{"compound": "VO (vanadium monoxide)", "space_group": "Pmmn", "system": "(010) facet", "method": "r2SCAN+U", "surface ionization energy [eV]": 2.13}
{"compound": "mikasaite (ferric sulfate)", "system": "(01-12) facet, a half layer of O termination above O, from the bulk band edges", "method": "DFT-HSE06", "surface ionization energy [eV]": 10.04}